Simulation summary

## zinc-blende InSb [F-43m]
r²SCAN results
unit cell volume (8 atoms): 281.7 Å³

## IrCo2Pt [R-3m, rhombohedral]
r²SCAN results
unit cell volume (hexagonal axes): 157.7 Å³
number of formula units Z: 3
volume per atom: 13.14 Å³

## Co13Zn3 [Amm2]
r²SCAN results
unit cell volume (32 atoms): 364.5 Å³

## Cu4Si [I4/m]
optPBE-vdW results
unit cell volume: 122.7 Å³
number of atoms in the cell: 10

## Bi2Te3 [R-3m, rhombohedral]
PBE+D3(BJ) results
unit cell volume (hexagonal axes): 504.6 Å³
number of atoms in the cell: 15

## Mg3Pd7Si4 [C2/m, monoclinic]
r²SCAN results
unit cell volume (28 atoms): 438.8 Å³

## Nd2Sb [I4/mmm, tetragonal]
GGA-PBE results
unit cell volume: 372.2 Å³
number of formula units Z: 4

## Ca2PH [P-3m1, trigonal]
GGA-PBEsol results
unit cell volume (Z = 1): 91.48 Å³

## Rb3CuBr5 [I422, tetragonal]
r2SCAN+U+rVV10 results
unit cell volume: 1216 Å³
number of formula units Z: 4

## CaYbNi4Ge2 [P-6m2, hexagonal]
r²SCAN results
unit cell volume (Z = 1): 135.7 Å³
volume per atom: 16.96 Å³

## FeIrAl [C2/m, monoclinic]
r2SCAN+rVV10 results
unit cell volume (Z = 4): 157.1 Å³

## B2 YCu
HSE06+D3 results
unit cell volume (2 atoms): 39.88 Å³

## GaThN [Cmcm, orthorhombic]
r2SCAN+rVV10 results
unit cell volume: 246.8 Å³
number of atoms in the cell: 12
volume per atom: 20.57 Å³

## ScInSe2 [P-3m1, trigonal]
SG4 results
unit cell volume (4 atoms): 97.48 Å³

## HfTa2N [P4/nmm, tetragonal]
LDA results
unit cell volume (Z = 2): 115.7 Å³
volume per atom: 14.46 Å³

## K2SrCdCl6 [Fm-3m, cubic]
MACE-MPA-0 (machine-learned potential) results
unit cell volume (Z = 4): 1304 Å³

## Ni3Cu2Al2 [C2/m, monoclinic]
r²SCAN results
unit cell volume (14 atoms): 162.0 Å³

## Ge3TeSe2 [P3m1, trigonal]
optB86b-vdW results
unit cell volume: 145.9 Å³
number of formula units Z: 1

## CSi7 [Cm]
r²SCAN results
unit cell volume: 277.3 Å³
number of formula units Z: 2

## LiSrTl [P-62m]
r²SCAN results
unit cell volume: 277.7 Å³
number of formula units Z: 3

## BaRhZn2In [P4/mmm, tetragonal]
r²SCAN results
unit cell volume (5 atoms): 123.4 Å³

## ZnVGe [P4/nmm, tetragonal]
r²SCAN results
unit cell volume (Z = 2): 89.40 Å³

## CoNi2Ge [P4/mmm]
GGA-PBEsol results
unit cell volume (Z = 1): 43.62 Å³

## BaSr3Pt2 [P-4m2, tetragonal]
r2SCAN+rVV10 results
unit cell volume: 202.0 Å³
number of formula units Z: 1
volume per atom: 33.66 Å³

## MnRu4Ir [Pm, monoclinic]
PET-OMat-S (machine-learned potential) results
unit cell volume (6 atoms): 81.69 Å³
volume per atom: 13.62 Å³

## Al4S4TeSe [Imm2]
r²SCAN results
unit cell volume: 503.3 Å³
number of atoms in the cell: 20

## Rb3La2PuO6 [C2/m, monoclinic]
r²SCAN results
unit cell volume (24 atoms): 463.7 Å³
volume per atom: 19.32 Å³

## SnSiO3 [Pm-3m]
GGA-PBEsol results
unit cell volume (5 atoms): 49.82 Å³

## Ga3AlAs2Sb2 [Cm, monoclinic]
r²SCAN results
unit cell volume (16 atoms): 415.2 Å³

## Rb5NaS2Te [P4/mmm, tetragonal]
HSE06 results
unit cell volume (9 atoms): 450.0 Å³

## Ag2ScAlO4 [P2/m, monoclinic]
optB86b-vdW results
unit cell volume: 99.45 Å³
number of atoms in the cell: 8

## Zr2TaIr [Cmmm]
r2SCAN+D3(BJ) results
unit cell volume: 149.8 Å³
number of atoms in the cell: 8